Simulation summary

formula, symmetry, theory, RPA cohesive energy [eV/atom], random-phase-approximation (RPA) formation energy [eV/atom]
CuAu2NbTe4, P-42m, the RPA on formation and cohesion (on r²SCAN's orbitals), 3.47, -0.265
TiAl3-type Ni₃Ta, -, the RPA on formation and cohesion (on r²SCAN's orbitals), 5.52, -0.308